DFT-r2SCAN run on Zn2SnSiN4 (Pmn21, #31) finished: distance to the next valence band = 0.06 eV
DFT-r2SCAN run on Th2Mn12P7 (P-6, #174), (11-20)-oriented surface finished: surface energy = 1.55 J/m2
HSE06 with spin–orbit coupling run on Ba2Cu2HfSe5 (C2/m, #12), holes finished: Seebeck coefficient at 300 K (doping 1e+18 per cm³) = 403 μV/K, Seebeck coefficient at 300 K (doping 1e+19 per cm³) = 214 μV/K, Seebeck coefficient at 300 K (doping 1e+20 per cm³) = 96 μV/K, Seebeck coefficient at 300 K (doping 1e+21 per cm³) = 47 μV/K
DFT-r2SCAN run on Sr3Al2Si2 (Immm, #71) finished: formation energy = -0.48 eV/atom